First-principles data

Task: estimate the r²SCAN result for the (100) orthorhombic Ba1 H4 Mg1 surface (Cmcm, no. 63) (top layer Ba1 H4 Mg1, then Ba1 H4 Mg1).
Answer: empty surface states below conduction bottom 0.28 eV and tensile surface stress averaged over directions 0.4 N/m

Task: estimate the HSEsol result for tetragonal CaTiO3 perovskite.
Answer: computed band gap 3.74 eV
Measurements on CaTiO3 (perovskite, Pnma) find a band gap of 3.56 eV.

Q: What does r²SCAN give for tetragonal Ni12 Sn3 Te1 (P4/mmm, no. 123)?
A: The nearest neighbours (Ni–Sn) is 2.59 Å, the nearest neighbours (Ni–Ni) is 2.60 Å and the nearest neighbours (Ni–Te) is 2.61 Å.

Task: estimate the HSE result for monoclinic Cs3 O8 Rb2 (C2/m, no. 12).
Answer: sizes of the largest moments within atomic spheres (O) 0.32 μB

Q: What does r²SCAN give for monoclinic Ga2 La2 Pt1 (C2/m, no. 12)?
A: The mean Bader charge (La) is 1.46 e, the mean Bader charge (Pt) is -1.54 e and the mean Bader charge (Ga) is -0.69 e.

Task: estimate the DD-RSH-CAM, as a correction to r2SCAN result for the (101) monoclinic Al2 Ba1 Ge2 N6 Sr1 surface (P21, no. 4).
Answer: surface electron affinity by DD-RSH-CAM -0.33 eV and surface ionisation energy by DD-RSH-CAM at the most stable face 4.41 eV

Q: What does r²SCAN give for tetragonal Ag1 Hf1 Nb1 (P4/nmm, no. 129)?
A: The permittivity at 633 nm (ε1) is 6.2 and the permittivity at 633 nm (ε2) is 23.

Q: What does HSE give for tetragonal Ga1 Mn1 Sc1 (P4/nmm, no. 129)?
A: The computed band gap is 0.00 eV.

Task: estimate the GGA-PBEsol result for orthorhombic B1 Co2 (Fddd, no. 70).
Answer: electron phonon coupling lambda (carriers by spin, minority) 0.47 and transport electron phonon coupling (carriers by spin, minority) 0.47

Q: What does r2SCAN+U give for CaCo5O10 (P-1)?
A: The magnetic moment is 0.00 μB/atom.

Task: estimate the r2SCAN + SOC result for C7H4CdN4O3 (P21/c).
Answer: valence spin splitting 0.00 meV, valence spin splitting coefficient α 0.00 eV Å, conduction spin splitting 0.00 meV and conduction spin splitting coefficient α 0.00 eV Å

Q: What does r2SCAN + SOC give for orthorhombic O1 Sn1 Sr1 Te1 (Pnma, no. 62)?
A: The undoped conductivity over relaxation time (a, 600 K) is 5.1e-05 ×10¹⁸ per Ω m s, the undoped conductivity over relaxation time (a, 900 K) is 0.0053 ×10¹⁸ per Ω m s, the undoped conductivity over relaxation time (b, 600 K) is 8.9e-05 ×10¹⁸ per Ω m s, the undoped conductivity over relaxation time (b, 900 K) is 0.0091 ×10¹⁸ per Ω m s, the undoped conductivity over relaxation time (c, 600 K) is 1.2e-05 ×10¹⁸ per Ω m s and the undoped conductivity over relaxation time (c, 900 K) is 0.0011 ×10¹⁸ per Ω m s.

Task: estimate the r2SCAN with HSE06 band edges result for a Li_Mg center in inverse spinel Mg2SnO4 (Imma, no. 74) (Wyckoff position 4e (0, 0.25, 0.64), at the chemical potential limit most favorable to the defect) (remark: further charges may be stable).
Answer: formation energy with Fermi level in mid gap 1.08 eV

Task: estimate the DD-RSH-CAM result for interstitial H in Ba2ZnF6 (I4/mmm).
Answer: transition level above valence band (+1/-1) 7.37 eV and transition level below conduction band (+1/-1) 3.73 eV

Task: estimate the GGA-PBEsol result for Sc3MnNi6Cu6 (R3).
Answer: formation energy -0.20 eV/atom

Q: What does r²SCAN give for the (100) surface of VWAsP (Pmn21) (9.8 Å film)?
A: The surface energy is 1.97 J/m2.

Task: estimate the r²SCAN result for tetragonal In5 Pd1 Ti4 (P4/mmm, no. 123).
Answer: formation energy -0.32 eV/atom

Q: What does r2SCAN + SOC give for tetragonal Mn1 Mo1 V4 (P4/mmm, no. 123)?
A: The magnetic anisotropy constant is -0.15 MJ/m³.

Task: estimate the PBEsol+DMFT result for tetragonal O7 Ru2 Sr3 (I4/mmm, no. 139).
Answer: computed band gap 0.00 eV

Q: What does r²SCAN give for cubic La2 O4 Sr1 (Fd-3m, no. 227) (T/K = 600)?
A: The frequency below which heat is carried (50%) is 41 cm-1 and the frequency below which heat is carried (90%) is 105 cm-1.

Q: What does r2SCAN+rVV10 with HSE06 band edges give for Li on Cd's site in HgCd2S3 (Cc) (site 4a at 0.5 0.08 0.5, in the growth that favours it most) (remark: further charges may be stable)?
A: The formation energy with Fermi level in mid gap is 0.45 eV.

Task: estimate the HSE result for the (310) orthorhombic Cu2 Ga1 O7 Sr2 Y1 surface (Ima2, no. 46) (top layer Cu, then Ga, from the bulk band edges).
Answer: surface electron affinity 2.22 eV

Q: What does r²SCAN give for Sr2CuH6 (I4/mmm)?
A: The computed band gap is 0.00 eV.

Q: What does r²SCAN give for tetragonal Os2 Si2 Sm1 (I4/mmm, no. 139)?
A: The elastic constant (C11) is 298 GPa, the elastic constant (C12) is 102 GPa, the elastic constant (C13) is 115 GPa, the elastic constant (C33) is 243 GPa, the elastic constant (C44) is 95.0 GPa and the elastic constant (C66) is 120 GPa.

Q: What does r²SCAN give for triclinic Cs2 H6 Hg1 Zn2 (P-1, no. 2)?
A: The electron mass (at 4° from [011]) is 0.34 m_e, the electron mass (at 21° from [01−1]) is 1.4 m_e and the electron mass (at 21° from the normal to the bc plane) is 1.4 m_e.

Q: What does HSE give for a neutral Ti-on-Al antisite (8-fold site) in TiCo2Al3 (P4/mmm) (24-atom cell)?
A: The density of states within about 0.4 eV of the Fermi level is 0.368 states/eV per atom.

Q: What does HSE give for holes in Ga7Se10 (R32) (remark: The holes are so heavy that they may hop rather than move in bands, which the calculation assumes)?
A: The Seebeck coefficient at 600 K (doping 1e+18 per cm³) is 715 μV/K, the Seebeck coefficient at 600 K (doping 1e+19 per cm³) is 516 μV/K, the Seebeck coefficient at 600 K (doping 1e+20 per cm³) is 317 μV/K and the Seebeck coefficient at 600 K (doping 1e+21 per cm³) is 121 μV/K.

Q: What does r²SCAN give for rhombohedral Cs1 F6 Na2 Np1 (R3, no. 146)?
A: The distance to the next valence band of its spin is 0.12 eV.

Task: estimate the HSE result for a Ba_K center in rhombohedral K1 S2 Tb1 (R-3m, no. 166) (remark: 4f levels left out).
Answer: transition level above valence band (+1/0) 3.13 eV and transition level below conduction band (+1/0) 0.06 eV

Q: What does r²SCAN give for orthorhombic Ca1 Ga3 Zn2 (Immm, no. 71)?
A: The mean Bader charge (Ca) is 1.34 e, the mean Bader charge (Zn) is -0.29 e and the mean Bader charge (Ga) is -0.25 e.

Task: estimate the r2SCAN + SOC result for conduction-band electrons in rhombohedral ordered MgTe0.5S0.5 (R3m, no. 160).
Answer: Seebeck coefficient at 900 K (doping 1e+18 per cm³) -472 μV/K, Seebeck coefficient at 900 K (doping 1e+19 per cm³) -278 μV/K and Seebeck coefficient at 900 K (doping 1e+20 per cm³) -120 μV/K

Task: estimate the r²SCAN result for CrB-type YGe.
Answer: volume 22.7 Å³/atom